Simulation summary

r²SCAN run on HfNbAg (No. 129) finished: reflection dip wavelength λ_dip = 410 nm, reflectance at the local minimum of the reflection spectrum = 50 %
r²SCAN run on TiRhPdCu (No. 216) finished: reflection dip wavelength λ_dip = 630 nm, reflectance at the local minimum of the reflection spectrum = 47 %
r²SCAN run on ScAg4 (No. 87) finished: reflection dip wavelength λ_dip = 440 nm, reflectance at the local minimum of the reflection spectrum = 48 %
r²SCAN run on LaCuAs2 (No. 139) finished: reflection dip wavelength λ_dip = 480 nm, reflectance at the local minimum of the reflection spectrum = 41 %
r²SCAN run on Ca2ScZrAs4 (No. 10) finished: reflection dip wavelength λ_dip = 410 nm, reflectance at the local minimum of the reflection spectrum = 25 %
r²SCAN run on BaPd2Sb2 (No. 129) finished: reflection dip wavelength λ_dip = 480 nm, reflectance at the local minimum of the reflection spectrum = 22 %
r²SCAN run on Ti3PS3 (No. 214) finished: reflection dip wavelength λ_dip = 430 nm, reflectance at the local minimum of the reflection spectrum = 28 %
r²SCAN run on Ca3Pd3Ga8 (No. 71) finished: reflection dip wavelength λ_dip = 440 nm, reflectance at the local minimum of the reflection spectrum = 54 %
r²SCAN run on Hf6BBi2 (No. 189) finished: reflection dip wavelength λ_dip = 420 nm, reflectance at the local minimum of the reflection spectrum = 39 %
r²SCAN run on Hf3GeP2 (No. 71) finished: reflection dip wavelength λ_dip = 650 nm, reflectance at the local minimum of the reflection spectrum = 40 %
r2SCAN+rVV10 run on K2TeCl5 (Cmcm) finished: reflection dip wavelength λ_dip = 420 nm, reflectance at the local minimum of the reflection spectrum = 9 %
r²SCAN run on SmPtSn (No. 189) finished: reflection dip wavelength λ_dip = 480 nm, reflectance at the local minimum of the reflection spectrum = 42 %
r²SCAN run on Sc5NbN6 (C2/m) finished: reflection dip wavelength λ_dip = 600 nm, reflectance at the local minimum of the reflection spectrum = 9 %
r²SCAN run on YGaSi (No. 109) finished: reflection dip wavelength λ_dip = 400 nm, reflectance at the local minimum of the reflection spectrum = 42 %
r²SCAN run on ordered ZrAs0.5P0.5 (No. 160) finished: reflection dip wavelength λ_dip = 460 nm, reflectance at the local minimum of the reflection spectrum = 44 %
r²SCAN run on TiPd4Au4 (I4/mmm) finished: reflection dip wavelength λ_dip = 520 nm, reflectance at the local minimum of the reflection spectrum = 62 %